Calculated properties

| Formula | Space group | Case | Theory | Change in cell volume [%] |
|---|---|---|---|---|
| NaO$_2$Tl | R$\bar{3}$m | external pressure of 4.5 GPa | DFT (PBEsol) | -4.817 |
| dolomite (C$_2$CaMgO$_6$) | - | external pressure of 12 GPa | DFT (PBEsol) | -9.851 |
| B11 AgZr | - | external pressure of 3 GPa | DFT (PBEsol) | -2.309 |
| ScGaN2 | P3m1 | at 5 GPa | DFT (PBEsol) | -3.000 |
| wurtzite indium mononitride | - | external pressure of 6 GPa | DFT (PBEsol) | -3.963 |
| hexagonal lanthanum sesquioxide | - | external pressure of 4 GPa | DFT (PBEsol) | -3.154 |
| niobium monoarsenide | I4$_1$md | external pressure of 5 GPa | DFT (PBEsol) | -2.632 |
| CInTi$_2$ MAX phase | - | external pressure of 10 GPa | DFT (PBEsol) | -6.031 |
| W2MoReSe8 | P3m1 | at 6 GPa | PBE+D3(BJ) | -8.020 |
| BiGeSbSe$_4$ | I$\bar{4}$m2 | external pressure of 8 GPa | DFT (PBEsol) | -10.47 |
| rhombohedral tetraaluminium tricarbide | - | external pressure of 15 GPa | DFT (PBEsol) | -7.503 |
| wurtzite AlP | P63mc | at 2 GPa | DFT (PBEsol) | -2.176 |